Simulation summary

| Formula | Space group | System | Method | Remark | Result |
|---|---|---|---|---|---|
| spinel CdIn2O4 | Fd-3m | -1% biaxial strain in the (110) plane | DFT (r2SCAN) | - | minimum optical phonon frequency ω_min at the Γ point (imaginary modes negative) 83.16 1/cm; one-third of the trace of the high-frequency dielectric tensor 4.351; static refractive index n(0) averaged over directions 2.086 |
| LaLu(CN2)3 | R3c | - | DFT (r2SCAN) | - | volume per atom 17 Å^3/atom |
| trigonal MgBeMn₄Se₆ | P3m1 | - | SCAN+rVV10 | - | maximum local spin moment 4.483 Bohr magnetons |
| monoclinic La₂MgNi₂Al₃ | Cm | - | DFT (r2SCAN) | - | nearest-neighbour bond length d(Ni–Al) 2.42 Å; nearest-neighbour bond length d(Mg–Ni) 2.61 Å; nearest-neighbour bond length d(La–Ni) 2.80 Å |
| tetragonal Au₇Cu | I4/mmm | - | hybrid DFT (HSE06) | doubtful | density of states within about 0.2 eV of the Fermi energy 0.239 states/eV per atom |
| cubic Mg₃N₂ | Ia3̄ | Pm_{Mg} center | r2SCAN with HSE06 band edges | further charges may be stable; 4f levels left out | trap level Et − Ev (+/0) 2.72 eV; trap depth Ec − Et (+/0) 0.03 eV |
| Li2C2O4·10H2O | P-1 | - | hybrid DFT (HSE06) | - | theoretical energy band gap 5.5 eV |
| wurtzite InAs | P63mc | +1% uniaxial strain along [0001] | DFT (PBEsol) | - | elastic strain energy 0.711 meV per atom; uniaxial stress (tension positive) 0.959 GPa |
| spinel Zr₃N₄ | - | - | r2SCAN+SOC | The undoped crystal's own electrons and holes change the coefficient by 10 μV/K or more up to 10¹⁸ per cm³ at 900 K, and the second set's often at heavier doping and lower temperature too. Those values hang on the gap, and on giving electrons and holes the same relaxation time. r2SCAN usually makes a gap too narrow. HSE06 gives these bands a gap of 1.59 eV | equilibrium electron-hole pair density of the undoped crystal at 600 K 9.4e+15 cm⁻³; equilibrium electron-hole pair density of the undoped crystal at 900 K 4.3e+17 cm⁻³ |
| monoclinic La₂AuP₂O | C2/m | electrons as charge carriers | r2SCAN+SOC | The undoped crystal's own electrons and holes change the coefficient by 10 μV/K or more up to 10¹⁹ per cm³ at 300 K, up to 10²⁰ at 600 K and up to 10²⁰ at 900 K, and the second set's often at heavier doping and lower temperature too. Those values hang on the gap, and on giving electrons and holes the same relaxation time. r2SCAN usually makes a gap too narrow. HSE06 gives these bands a gap of 0.18 eV | (PF/τ)_max (300 K) 13 ×10¹⁰ W/(m K² s); (PF/τ)_max (600 K) 26 ×10¹⁰ W/(m K² s); (PF/τ)_max (900 K) 31 ×10¹⁰ W/(m K² s) |
| tetragonal LiBO₂ | - | - | DFT (r2SCAN) | - | vibrational Helmholtz free energy at 50 K 114 meV per atom; vibrational Helmholtz free energy at 100 K 114 meV per atom; vibrational Helmholtz free energy at 200 K 111 meV per atom; vibrational Helmholtz free energy at 298 K 105 meV per atom; vibrational Helmholtz free energy at 600 K 58 meV per atom; vibrational Helmholtz free energy at 1000 K -53 meV per atom |
| triclinic Pd₁₅TcSe₃₂ | P1̄ | - | hybrid DFT (HSE06) | - | theoretical energy band gap 0.0 eV |